According to MACE-MPA-0 (machine-learned potential), Ti2VTa2C5 (Cm) has a volume of the unit cell (20 atoms) of 206.8 Å³ and a volume per atom of 10.34 Å³.

At the r2SCAN level, Mg2Pd9Te (P4/mmm) shows a volume of the unit cell (12 atoms) of 187.9 Å³.

According to r²SCAN+rVV10, Pd2SnBi2 (Pnnm) has a volume of the unit cell of 460.0 Å³, a number of formula units Z of 4 and a volume per atom of 23.00 Å³.

At the SCAN+rVV10 level, Mg3Ca (P63/mmc) shows a volume of the unit cell of 212.8 Å³, a number of atoms in the cell of 8 and a volume per atom of 26.60 Å³.

At the HSE06 level, Nb3V2W3 (Immm) shows a volume of the unit cell of 253.9 Å³, a number of atoms in the cell of 16 and a volume per atom of 15.87 Å³.

According to r2SCAN, Ba4SbAsBr2 (I-4m2) has a volume of the unit cell (16 atoms) of 649.2 Å³.

At the PBE+D3 level, ErFeO3 (erbium orthoferrite) (Pnma) shows a volume of the unit cell of 220.6 Å³, a number of formula units Z of 4 and a volume per atom of 11.03 Å³.

According to PET-OMat-S+D3(BJ) (machine-learned potential), hexagonal lanthana (P-3m1) has a volume of the unit cell of 80.99 Å³ and a number of formula units Z of 1.

At the GFN1-xTB (tight binding) level, SiGeC2 (Cm) shows a volume of the unit cell of 283.3 Å³ and a number of formula units Z of 6.

At the RPBE level, Sr3ZrTi2O9 (Cmmm) shows a volume of the unit cell (Z = 2) of 399.5 Å³.

At the PET-OMat-S (machine-learned potential) level, Rh4Co2In2BC (I4/mmm) shows a volume of the unit cell (20 atoms) of 264.8 Å³.

At the r²SCAN+rVV10 level, Hf2SiSe2 (R-3m) shows a volume of the unit cell (hexagonal axes, 15 atoms) of 336.1 Å³.

According to r2SCAN, CaZn2As2 (P-3m1) has a volume of the unit cell (5 atoms) of 104.0 Å³ and a volume per atom of 20.81 Å³.

At the r2SCAN level, LiSn2SeS3 (R-3m) shows a volume of the unit cell (hexagonal axes) of 982.0 Å³ and a number of atoms in the cell of 42.

According to PET-OMat-S (machine-learned potential), Ba2Pt3Ga (Pmm2) has a volume of the unit cell of 161.5 Å³ and a number of formula units Z of 1.

According to r2SCAN, La8Al2Sb2Se3S (C2/m) has a volume of the unit cell (32 atoms) of 995.5 Å³.